Simulation summary

When HgPb₃SeTe₃ [Amm2] is calculated with GGA-PBEsol, the lowest optical phonon frequency at Γ (imaginary shown as negative) is 25.18 cm⁻¹.
When F₇Mn₂Rb₂Tl [I4/mmm] is calculated with r²SCAN+U shifted to the HSE06 gap, the threshold energy for direct absorption of 1 per micrometer is 5.20 eV, the calculated onset–gap separation (E_onset − E_gap) is 0.40 eV, the threshold energy for direct absorption of 10 per micrometer is 6.53 eV, the direct-transition absorption coefficient α(589 nm) is 0.00 per μm and the ideal solar cell efficiency for a 0.5 μm thick absorber with direct absorption only is 0.0 %.
We ran r²SCAN on Mo2BC [Cmcm] and found that its electronic density of states at the Fermi level N(EF) is 0.36 per eV per atom.
We ran r²SCAN on OSe₄SnSr₃ [Pnma] and found that its formation enthalpy is -1.82 eV atom⁻¹.